First-principles data

When rhombohedral VSiO$_{2}$ (R-3m, #166) is calculated with PBEsol+DMFT, the electronic heat capacity coefficient γ is 11.916 mJ/(mol K²). When rhombohedral ordered ScSe$_{0.5}$S$_{0.5}$ (R3m, #160) is calculated with DFT-PBEsol, the lowest optical phonon at the zone centre (negative if imaginary) is 185.9 cm⁻¹, the mean linear thermal expansion coefficient at 300 K is 11.65 10⁻⁶/K, the thermal expansion coefficient across the c axis at 300 K is 11.19 10⁻⁶/K, the thermal expansion coefficient along the c axis at 300 K is 12.57 10⁻⁶/K, the mean Grüneisen parameter at 300 K is 1.642 and the heat capacity at constant pressure at 300 K is 47.30 J/(mol K). When orthorhombic Au$_{5}$PdSc$_{6}$ (Cmmm, #65) is calculated with DFT-r2SCAN, the energy above hull is 5 meV/atom, the cohesive energy is 4.64 eV/atom, the states at Fermi level is 0.59 per eV per atom, the unenhanced Sommerfeld coefficient is 16.6 mJ/(mol K²), the density is 9.83 g/cm³ and the formation energy with spin-orbit coupling is -0.893 eV/atom. We ran r2SCAN+rVV10 on amorphous Sn44Si29Zn15In12 oxide (remark: a learned potential made the glass) and found that its vibrational entropy at 300 K is 2.24 k_B per atom and its zero-point energy is 77.6 meV/atom. We ran DFT-r2SCAN on monoclinic PtCo$_{2}$Hf$_{8}$ (C2/m, #12) and found that its energy above hull is 112 meV/atom, its cohesive energy is 6.27 eV/atom, its states at Fermi level is 0.55 per eV per atom, its unenhanced Sommerfeld coefficient is 14.4 mJ/(mol K²), its density is 13.55 g/cm³ and its formation energy with spin-orbit coupling is -0.273 eV/atom. We ran r2SCAN+rVV10 on AmAt3 (R-3) and found that its energy above hull is 25 meV/atom, its states at Fermi level is 0.72 per eV per atom, its unenhanced Sommerfeld coefficient is 6.80 mJ/(mol K²), its density is 7.81 g/cm³ and its formation energy with spin-orbit coupling is -1.003 eV/atom. We ran r2SCAN+rVV10 on Y4RhTe3 (P2/c) and found that its energy above hull is 24 meV/atom, its cohesive energy is 5.24 eV/atom, its states at Fermi level is 0.56 per eV per atom, its unenhanced Sommerfeld coefficient is 10.56 mJ/(mol K²), its density is 6.17 g/cm³ and its formation energy with spin-orbit coupling is -1.392 eV/atom. When tetragonal Cu$_{3}$V (I4/mmm, #139) is calculated with PBEsol+DMFT, the electronic heat capacity coefficient γ is 10.652 mJ/(mol K²).